Calculated properties

Compound, Space group, Case, Theory, Result
intermetallic Ti6PtAl, Pm-3, -, DFT (PBEsol), DOS near E_F (about ±0.2 eV) 1.433 states/eV per atom; modulus of rigidity (Hill average) 48.56 GPa; E_VRH 130.7 GPa; single-crystal elastic constant C11 224.4 GPa; single-crystal elastic constant C12 99.07 GPa; single-crystal elastic constant C44 40.92 GPa
Zn2MnTa2O8, C2/c, "(110) surface, ending in Zn (out of ZnO) over O, O (out of ZnO) and Mn, from the bulk band edges", r2SCAN+U, surface electron affinity (EA) 2.46 eV
BaSr2AsN, P4/mmm, -, r2SCAN+rVV10, threshold photon energy ħω_ib for interband absorption 1.17 eV; solar energy absorption of an opaque layer 71 %; luminous transmittance T_lum for a 10 nm thin film 53 %; width of the hyperbolic frequency range 0.00 eV; mean interband ε″ (800–2500 nm) 1.0
Ba2Bi2O5, P4/mmm, -, DFT (r2SCAN), calculated E_gap with SO coupling 0.00 eV
C12H6KN4O2S, P2_1/m, -, r2SCAN+rVV10, average QTAIM charge of K 0.88 e; average QTAIM charge of C 0.28 e; average QTAIM charge of O -1.40 e; average QTAIM charge of N -1.35 e; average QTAIM charge of H 0.08 e; average QTAIM charge of S 3.50 e
intermetallic NbCo3Ga2, P4/mmm, -, DFT (r2SCAN), R at λ = 450 nm 45 %; R at λ = 550 nm 50 %; R at λ = 633 nm 49 %; R at λ = 650 nm 50 %
Er3Pt, Pnma, -, DFT (r2SCAN), ρλ product along the least favorable axis 31.9 ×10⁻¹⁶ Ω m²; transport spin polarisation 1 %
rhombohedral bismuth(III) iodide, R-3, missing Bi atom (V_Bi), r2SCAN+rVV10 with HSE06 band edges, "zero-phonon transition energy for electron capture by the q = -1 defect 1.60 eV; Franck–Condon relaxation energy on electron trapping by the -1 charge state 1.46 eV; mean phonon energy of the q → q − 1 electron-capture transition with q = -1 11 meV; Huang–Rhys factor S (lower bound, electron capture, q = -1) 137.8; classical energy barrier to non-radiative electron capture by the defect in charge state -1 0.00 eV"